DFT results

BaMgPt2Sn in I-4m2 was studied in DFT-r2SCAN, where its Ba 5d projected DOS at the Fermi level (states/eV per Ba atom) equals 0.47, its Pt 5d projected DOS at the Fermi level (states/eV per Pt atom) equals 0.30, its Sn 5s projected DOS at the Fermi level (states/eV per Sn atom) equals 0.063 and its Sn 5p projected DOS at the Fermi level (states/eV per Sn atom) equals 0.73.
Within r²SCAN+rVV10, Hg3MnTe4 in P-43m is found to have a per-atom electron population of the occupied Hg(5d) states of 10, a VBM-referenced center of mass of the occupied Hg 5d partial DOS of -6.92 eV, a per-atom electron population of the occupied Mn(3d) states of 5.4, a VBM-referenced center of mass of the occupied Mn 3d partial DOS of -3.20 eV, a per-atom electron population of the occupied Te(5s) states of 1.9 and a VBM-referenced center of mass of the occupied Te 5s partial DOS of -11.22 eV.
Ca3Zn11 in Immm was studied in DFT-r2SCAN, where its ε1 at 633 nm equals -15 and its absorptive part ε2 of the complex permittivity for 633 nm light equals 18.
Within DFT-HSE06, A-type gadolinium sesquioxide (-3.6% biaxial (10-10) strain at constant perpendicular cell length) is found to have a highest spin magnetic moment among all atomic sites of 6.905 Bohr magnetons, an energy difference ΔE with respect to the unstrained lattice of 38.34 meV/atom and a mean in-plane stress (negative in compression) of -13.02 GPa.
VPd2Cu2 in C2/m was studied in DFT-r2SCAN, where its elastic modulus c44 equals 99.3 GPa, its elastic modulus c55 equals 55.3 GPa, its elastic modulus c66 equals 99.0 GPa, its elastic modulus c15 equals 21.1 GPa, its elastic modulus c25 equals 8.8 GPa and its elastic modulus c35 equals -23.4 GPa.
stibioclaudetite (SbAsO3) in P21/c was studied in r²SCAN+rVV10, where its rms displacement of O along the a axis at 298 K equals 0.121 angstrom, its rms vibrational amplitude of O in the b direction at 298 K equals 0.148 angstrom and its √⟨u_c²⟩ of O at 298 K equals 0.116 angstrom.
Within DFT-r2SCAN, CaGa4 in C2/m is found to have a room-temperature resistivity of 37 μΩ cm.
KBiGeS4 in P21/c was studied in r²SCAN+rVV10 shifted to the HSE06 gap, where its refractive index n (λ → ∞) equals 2.52, its ε∞ equals 6.34, its index of refraction at 589 nm equals 2.72, its double refraction at long wavelengths equals 0.150, its optical anisotropy Δn (589 nm) equals 0.208 and its absorption threshold for vertical transitions at α = 1 μm⁻¹ equals 2.90 eV.
Within DFT-HSE06, Mg2Cd4Se2S3Te in Cm (+3.6% shear, axes [100] and [010]) is found to have a calculated smallest valence-to-conduction band gap at the same k-point of 1.803 eV, an energy difference ΔE with respect to the unstrained lattice of 2.208 meV/atom and a shear stress of 0.722 GPa.
Ca6Ge2NS in P21/c was studied in r²SCAN+rVV10, where its ρλ product along the least favorable axis equals 83.4 ×10⁻¹⁶ Ω m² and its current spin polarisation P equals -62 %.
CuMgP2O7 in P-1 (at 600 K) was studied in DFT-r2SCAN, where its lattice thermal conductivity κL equals 2.6 W/(m K), its isotope-pure lattice thermal conductivity (LTC) equals 2.6 W/(m K), its κ_lat (grain size 100 nm) equals 2.3 W/(m K), its lattice thermal diffusivity equals 0.79 mm²/s, its isochoric heat capacity per unit volume equals 3.32 MJ/(m³ K) and its heat-capacity-weighted relative anharmonic linewidth (% of phonon frequency) equals 4.3.
Ni2BiTe in P-6m2 was studied in DFT-r2SCAN, where its plasma frequency equals 5.01 eV, its square root of the mean-square Fermi velocity equals 5.30 ×10⁵ m/s, its electrical resistivity times electron MFP equals 11.3 ×10⁻¹⁶ Ω m², its ħω_p,min equals 4.49 eV, its maximum plasma frequency equals 5.25 eV and its ρ0λ along the best axis equals 10.7 ×10⁻¹⁶ Ω m².
CoCu14Al in Amm2 was studied in DFT-r2SCAN, where its DOS(EF) equals 0.32 per eV per atom.
The 193Ir Mössbauer spectrum of Ir3Te8 in R-3 was studied in r²SCAN+rVV10, where its isomeric shift of iridium referred to Ir metal equals -0.87 mm/s.
Within DFT-r2SCAN, Rh3Zn2Ga in P4/mmm is found to have a ρλ product along the least favorable axis of 12.7 ×10⁻¹⁶ Ω m².
Nb3Pb on amorphous Al2O3 was studied in DFT-r2SCAN (remark: a learned potential made the glass), where its vacuum WF of the gate electrode with the dielectric removed equals 4.191 eV and its ideal work of separation with unrelaxed surfaces equals 0.800 J m⁻².